DFT results

Within DFT-PBEsol, IrRhZnAl [F-43m] is found to have a unit-cell volume of 211.6 Å³ and a number of formula units Z of 4.
Within DFT-PBEsol, Pd₄CrW [P4/mmm, tetragonal] (remark: not the ground state; doubtful) is found to have a unit cell volume of 84.62 Å³, a number of formula units Z of 1 and a volume per atom of 14.10 Å³.
Pd₆Fe₂V [Fmmm, orthorhombic] was studied in DFT-r2SCAN (remark: doubtful), where its cell volume (36 atoms) equals 514.5 Å³.
Within DFT-HSE06, K₂Rb₂OBr₂ [I4/mmm, tetragonal] is found to have a unit cell volume (Z = 2) of 474.1 Å³.